Simulation summary

Crystal & Space group & Functional & Result \\
\hline
SrPdF6 & R-3m & N12 & cell volume (hexagonal axes) 313.1 Å³; number of formula units Z 3; volume per atom 13.04 Å³ \\
Ag5CuBi2 & Pmm2 & PBEsol & unit-cell volume (Z = 1) 154.0 Å³; volume per atom 19.25 Å³ \\
Ti2CN & P4/mmm & GFN1-xTB (tight binding) & cell volume V 38.06 Å³; number of atoms in the cell 4 \\
In3Ti2SnO6 & C2/m & r²SCAN & volume of the unit cell (24 atoms) 350.3 Å³ \\